First-principles data

crystal  space group  functional  remark  result
Cu2GeTe3  Imm2, No. 44  r²SCAN+SOC  The undoped crystal's own electrons and holes change the coefficient by 10 μV/K or more up to 10²¹ per cm³ at 300 K, up to 10²¹ at 600 K and up to 10²¹ at 900 K, and the second set's often at heavier doping and lower temperature too. Those values, of which some even have their sign reversed, hang on the overlap, and on giving electrons and holes the same relaxation time. r2SCAN can close a real gap  undoped conductivity over relaxation time (a, 300 K) 57 ×10¹⁸ per Ω m s; undoped conductivity over relaxation time (a, 600 K) 63 ×10¹⁸ per Ω m s; undoped conductivity over relaxation time (a, 900 K) 72 ×10¹⁸ per Ω m s; undoped conductivity over relaxation time (b, 300 K) 28 ×10¹⁸ per Ω m s; undoped conductivity over relaxation time (b, 600 K) 29 ×10¹⁸ per Ω m s; undoped conductivity over relaxation time (b, 900 K) 30 ×10¹⁸ per Ω m s
Cu2HgSnSeS3  Cm, No. 8  r²SCAN+SOC  The undoped crystal's own electrons and holes change the coefficient by 10 μV/K or more up to 10¹⁹ per cm³ at 300 K, up to 10²⁰ at 600 K and up to 10²⁰ at 900 K, and the second set's often at heavier doping and lower temperature too. Those values, of which some even have their sign reversed, hang on the gap, and on giving electrons and holes the same relaxation time. r2SCAN usually makes a gap too narrow. HSE06 gives these bands a gap of 0.62 eV  undoped conductivity over relaxation time (300 K) 0.55 ×10¹⁸ per Ω m s; undoped conductivity over relaxation time (600 K) 1.8 ×10¹⁸ per Ω m s; undoped conductivity over relaxation time (900 K) 3.7 ×10¹⁸ per Ω m s
CdGaSbTe  R3m  r²SCAN+SOC  The undoped crystal's own electrons and holes change the coefficient by 10 μV/K or more up to 10¹⁸ per cm³ at 300 K, up to 10¹⁹ at 600 K and up to 10¹⁹ at 900 K, and the second set's often at heavier doping and lower temperature too. Those values, of which some even have their sign reversed, hang on the gap, and on giving electrons and holes the same relaxation time. r2SCAN usually makes a gap too narrow. HSE06 gives these bands a gap of 0.41 eV  undoped conductivity over relaxation time (a, 300 K) 0.081 ×10¹⁸ per Ω m s; undoped conductivity over relaxation time (a, 600 K) 0.59 ×10¹⁸ per Ω m s; undoped conductivity over relaxation time (a, 900 K) 1.6 ×10¹⁸ per Ω m s; undoped conductivity over relaxation time (c, 300 K) 0.034 ×10¹⁸ per Ω m s; undoped conductivity over relaxation time (c, 600 K) 0.23 ×10¹⁸ per Ω m s; undoped conductivity over relaxation time (c, 900 K) 0.52 ×10¹⁸ per Ω m s
CuHg2AlTe4  Pmn21, No. 31  HSE06+SOC  -  undoped conductivity over relaxation time (600 K) 0.00099 ×10¹⁸ per Ω m s; undoped conductivity over relaxation time (900 K) 0.025 ×10¹⁸ per Ω m s
Ruddlesden-Popper Ba3Zr2S7  I4/mmm, No. 139  r²SCAN+SOC  The undoped crystal's own electrons and holes change the coefficient by 10 μV/K or more up to 10¹⁸ per cm³ at 600 K and up to 10¹⁹ at 900 K, and the second set's often at heavier doping and lower temperature too. Those values, of which some even have their sign reversed, hang on the gap, and on giving electrons and holes the same relaxation time. r2SCAN usually makes a gap too narrow. HSE06 gives these bands a gap of 1.24 eV  undoped conductivity over relaxation time (600 K) 0.0052 ×10¹⁸ per Ω m s; undoped conductivity over relaxation time (900 K) 0.12 ×10¹⁸ per Ω m s
AlGeP  P3m1, No. 156  HSE06+SOC  -  undoped conductivity over relaxation time (600 K) 6.9e-05 ×10¹⁸ per Ω m s; undoped conductivity over relaxation time (900 K) 0.0061 ×10¹⁸ per Ω m s
CaMg5Bi4  P-3m1, No. 164  HSE06+SOC  -  undoped conductivity over relaxation time (300 K) 2.8 ×10¹⁸ per Ω m s; undoped conductivity over relaxation time (600 K) 5.9 ×10¹⁸ per Ω m s; undoped conductivity over relaxation time (900 K) 9.7 ×10¹⁸ per Ω m s
SiAsTe3  R-3  r²SCAN+SOC  The undoped crystal's own electrons and holes change the coefficient by 10 μV/K or more up to 10¹⁸ per cm³ at 600 K and up to 10¹⁹ at 900 K, and the second set's often at heavier doping and lower temperature too. Those values hang on the gap, and on giving electrons and holes the same relaxation time. r2SCAN usually makes a gap too narrow. HSE06 gives these bands a gap of 0.89 eV  undoped conductivity over relaxation time (600 K) 0.011 ×10¹⁸ per Ω m s; undoped conductivity over relaxation time (900 K) 0.18 ×10¹⁸ per Ω m s